DFT results

[r2SCAN+rVV10] Ba3Zn2P4 in C2/m, at 300 K: cubic anharmonic force as a percentage of the harmonic force at classical thermal displacements = 21, 100 × τ_4ph⁻¹/τ_total⁻¹ for heat-carrying modes = 6, percentage of κ_lat carried by phonon coherences = 5
[r²SCAN] HoAsS in Pnma, T = 600 K: cubic anharmonic force as a percentage of the harmonic force at classical thermal displacements = 23, 100 × τ_4ph⁻¹/τ_total⁻¹ for heat-carrying modes = 16, percentage of κ_lat carried by phonon coherences = 4
[r²SCAN] Ca4(CN2)N2 in Pnma, T = 300 K: cubic anharmonic force as a percentage of the harmonic force at classical thermal displacements = 17
[r²SCAN] melilite-type Nd2Be2SiO7, T = 300 K: cubic anharmonic force as a percentage of the harmonic force at classical thermal displacements = 14, 100 × τ_4ph⁻¹/τ_total⁻¹ for heat-carrying modes = 4, percentage of κ_lat carried by phonon coherences = 6
[r²SCAN] LaF3 in P-3c1, at 300 K: cubic anharmonic force as a percentage of the harmonic force at classical thermal displacements = 15, 100 × τ_4ph⁻¹/τ_total⁻¹ for heat-carrying modes = 16, percentage of κ_lat carried by phonon coherences = 43
[r2SCAN+rVV10] orthorhombic silicon(IV) sulfide in Ibam, T = 600 K: cubic anharmonic force as a percentage of the harmonic force at classical thermal displacements = 21, 100 × τ_4ph⁻¹/τ_total⁻¹ for heat-carrying modes = 29, percentage of κ_lat carried by phonon coherences = 3
[r²SCAN] Bi2GeO5 in Cmc21, T = 300 K: cubic anharmonic force as a percentage of the harmonic force at classical thermal displacements = 15, 100 × τ_4ph⁻¹/τ_total⁻¹ for heat-carrying modes = 19, percentage of κ_lat carried by phonon coherences = 26
[r2SCAN+U] Ni2MnSnO6 in R3, T = 300 K: cubic anharmonic force as a percentage of the harmonic force at classical thermal displacements = 14, 100 × τ_4ph⁻¹/τ_total⁻¹ for heat-carrying modes = 2, percentage of κ_lat carried by phonon coherences = 1
[r²SCAN] MgBeO2 in Pna21, T = 600 K: cubic anharmonic force as a percentage of the harmonic force at classical thermal displacements = 20, 100 × τ_4ph⁻¹/τ_total⁻¹ for heat-carrying modes = 8, percentage of κ_lat carried by phonon coherences = 9
[r2SCAN+U] Mg30NiVO32 in P4/mmm, T = 300 K: cubic anharmonic force as a percentage of the harmonic force at classical thermal displacements = 12, 100 × τ_4ph⁻¹/τ_total⁻¹ for heat-carrying modes = 3
[r2SCAN+rVV10] CdBeTe2 in Pna21, T = 300 K: cubic anharmonic force as a percentage of the harmonic force at classical thermal displacements = 21, 100 × τ_4ph⁻¹/τ_total⁻¹ for heat-carrying modes = 12, percentage of κ_lat carried by phonon coherences = 1